{"compound": "hexagonal La3CoGaS7", "space_group": "No. 173", "method": "r2SCAN", "mean-field ordering temperature [K]": 46, "paramagnetic Curie temperature θ_p [K]": -58}
{"compound": "trigonal Rb3NaMn2Br9", "space_group": "No. 164", "method": "r2SCAN", "mean-field ordering temperature [K]": 481, "paramagnetic Curie temperature θ_p [K]": 481, "spin wave (SW) bandwidth W_SW [meV]": 93}